First-principles data

| crystal | space group | method | remark | total magnetic moment [μB per formula unit] |
|---|---|---|---|---|
| TiCrLiO<sub>4</sub> | P4<sub>3</sub>22 | r²SCAN+U | - | 0.00 |
| CrLiO<sub>3</sub> | R3c | r2SCAN | - | 1.0 |
| AuTh<sub>6</sub>Ge<sub>2</sub> | I4/mcm | r2SCAN | - | 0.00 |
| Co6Mn | P-3m1 | PBEsol | another spin order may be lower | 7.17 |
| Y<sub>4</sub>BaSi<sub>3</sub>O<sub>13</sub> | P6<sub>3</sub> | r2SCAN | - | 0.00 |
| Cu<sub>5</sub>LaSi<sub>3</sub> | Pnma | r2SCAN | - | 0.00 |
| Au<sub>2</sub>PdMg | P4/mmm | r2SCAN | - | 0.00 |
| Co5Al4Pb | P4/mmm | HISS | another spin order may be lower | 7.49 |
| K2NiF4-type FeK<sub>2</sub>F<sub>4</sub> | - | r²SCAN+U | - | 0.00 |
| PdMnS<sub>2</sub> | R-3m | PBEsol | doubtful: it relaxed to a cell whose proportions differ from the given one's by over 8%; other calculations of this phase find no net moment | 1.95 |
| L12 PtFe<sub>3</sub> | Pm-3m | PBE | - | 8.51 |
| Ir<sub>3</sub>Mn<sub>2</sub>O<sub>8</sub> | P4<sub>3</sub>32 | r²SCAN+U | the magnetic order is undecided | 4.00 |
| Ge<sub>2</sub>SiO<sub>6</sub> | C2 | r²SCANh | - | 0.00 |
| Sc9HfZr2 | P4/mmm | r2SCAN | - | 0.00 |
| GaInMn<sub>3</sub>As<sub>4</sub> | Pm | r²SCAN+rVV10 | the magnetic order is undecided | 10.16 |
| half-Heusler RhHfAs | F-43m | PBE | - | 0.00 |
| Au<sub>4</sub>BaNa | F-43m | r2SCAN | - | 0.00 |
| BiRh<sub>2</sub>BaSb | I4mm | r2SCAN | - | 0.00 |
| SbCl5 | P63/mmc | PBE+D3 | - | 0.00 |
| wurtzite-derived ZnSiN<sub>2</sub> | - | r²SCAN+rVV10 | - | 0.00 |
| TaBa<sub>2</sub>O<sub>3</sub>N | I4mm | r²SCAN+rVV10 | - | 0.00 |
| Cd<sub>3</sub>MgLiP<sub>3</sub> | Cm | r2SCAN | - | 0.00 |
| TiCuSn | P63/mmc | r2SCAN | - | 0.00 |
| (SF3)(BF4) | Pnma | HSE06+D3 | - | 0.00 |